Simulation summary

Within r2SCAN, trigonal Ca<sub>4</sub>Ga<sub>5</sub>As (No. 164) is found to have a volume of the unit cell (Z = 2) of 465.6 Å³.
monoclinic V<sub>5</sub>Mn<sub>2</sub>Zn<sub>3</sub> (No. 6) was studied in r2SCAN, where its unit cell volume (20 atoms) equals 273.8 Å³.
tetragonal Ba<sub>5</sub>Ag<sub>2</sub>In (No. 140) was studied in r2SCAN, where its cell volume V (Z = 4) equals 1348 Å³.
Within PBEsol, orthorhombic PbCd<sub>4</sub>Se<sub>5</sub> (No. 44) is found to have a cell volume (20 atoms) of 601.6 Å³.
Within LDA, hexagonal ordered Mg<sub>0.5</sub>Zn<sub>0.5</sub>Se (No. 187) is found to have a unit cell volume of 89.30 Å³, a number of atoms in the cell of 4 and a volume per atom of 22.33 Å³.
Within BLYP, orthorhombic ordered Zr<sub>0.5</sub>Ti<sub>1.5</sub>Ge (No. 42) is found to have a volume of the conventional unit cell (24 atoms) of 434.1 Å³ and a volume per atom of 18.09 Å³.
AgGeP2 (I-42d) was studied in r2SCAN, where its unit cell volume equals 337.8 Å³, its number of atoms in the cell equals 16 and its volume per atom equals 21.11 Å³.
B2 ZrRu (Pm-3m) was studied in PET-OMAD-S (machine-learned potential), where its unit cell volume (2 atoms) equals 33.68 Å³.
trigonal MgCdSe<sub>2</sub> (No. 156) was studied in PBE, where its volume of the unit cell equals 112.9 Å³ and its number of formula units Z equals 1.
orthorhombic MgBON (No. 29) was studied in HSE06, where its unit-cell volume (Z = 4) equals 132.8 Å³.
Within r2SCAN+U, triclinic KPu<sub>2</sub>Br<sub>8</sub> (No. 2) is found to have a volume of the conventional unit cell (11 atoms) of 405.4 Å³.
hexagonal YAgSn (No. 189) was studied in PBEsol, where its cell volume equals 204.4 Å³ and its number of formula units Z equals 3.
Within r2SCAN+U, monoclinic PbFe(SeO<sub>4</sub>)<sub>2</sub> (No. 12) is found to have a cell volume V of 352.3 Å³ and a number of formula units Z of 2.
ZnHfTeO6 (P321) was studied in r2SCANh, where its cell volume V equals 317.0 Å³ and its number of formula units Z equals 3.
Within r2SCAN+rVV10, tetragonal CsMn<sub>2</sub>SbS (No. 107) is found to have a unit cell volume of 270.9 Å³ and a number of atoms in the cell of 10.
Within r2SCAN+rVV10, orthorhombic SrCe<sub>2</sub>Cu<sub>4</sub>Ge<sub>4</sub> (No. 71) is found to have a unit cell volume (22 atoms) of 432.1 Å³ and a volume per atom of 19.64 Å³.
Within rigid-ion Morse (force field), tetragonal strontium titanate (No. 99) is found to have a cell volume V of 60.35 Å³ and a number of atoms in the cell of 5.
LaPtAs (Cmcm) was studied in PBEsol, where its volume of the unit cell (Z = 4) equals 262.3 Å³ and its volume per atom equals 21.86 Å³.
Within HSE06, orthorhombic Cu<sub>7</sub>Ge (No. 71) is found to have a unit-cell volume of 197.1 Å³ and a number of atoms in the cell of 16.
trigonal Cs<sub>2</sub>TeF<sub>6</sub> (No. 164) was studied in PBE, where its cell volume V equals 196.7 Å³, its number of atoms in the cell equals 9 and its volume per atom equals 21.85 Å³.
tetragonal HfMo<sub>3</sub> (No. 123) was studied in optB88-vdW, where its volume of the unit cell equals 67.58 Å³, its number of formula units Z equals 1 and its volume per atom equals 16.90 Å³.
C21H12OS2 (P2/c) was studied in r2SCAN+rVV10, where its conventional cell volume (Z = 2) equals 732.2 Å³ and its volume per atom equals 10.17 Å³.
trigonal Mg<sub>6</sub>Cd<sub>4</sub>Ti<sub>8</sub>O<sub>9</sub> (No. 164) was studied in r2SCAN, where its unit cell volume (27 atoms) equals 337.2 Å³.
Within PBEsol, orthorhombic lanthanum titanium trioxide (No. 62) is found to have a cell volume V (20 atoms) of 241.1 Å³ and a volume per atom of 12.05 Å³.
Within HSE06, tetragonal BaMoSe<sub>4</sub> (No. 88) is found to have a conventional cell volume of 779.1 Å³ and a number of atoms in the cell of 24.
zinc-blende cadmium selenide (No. 216) was studied in AM05, where its volume of the unit cell (Z = 4) equals 228.9 Å³ and its volume per atom equals 28.61 Å³.
Within PBEsol, trigonal InGaN<sub>2</sub> (No. 156) is found to have a volume of the conventional unit cell of 53.40 Å³ and a number of formula units Z of 1.
orthorhombic GeNBr (No. 29) was studied in r2SCAN+D4, where its cell volume V (Z = 4) equals 254.0 Å³.
Within r2SCAN, rhombohedral yttrium oxybromide (No. 166) is found to have a cell volume (hexagonal axes, Z = 6) of 387.2 Å³.
cubic AgHg<sub>3</sub> (No. 221) was studied in r2SCAN, where its unit cell volume (4 atoms) equals 87.56 Å³.
Nb2W7S (P4/nmm) was studied in r2SCAN+rVV10, where its unit-cell volume (20 atoms) equals 322.6 Å³ and its volume per atom equals 16.13 Å³.
SrInAlO4 (Pnma) was studied in r2SCAN, where its cell volume equals 326.8 Å³, its number of formula units Z equals 4 and its volume per atom equals 11.67 Å³.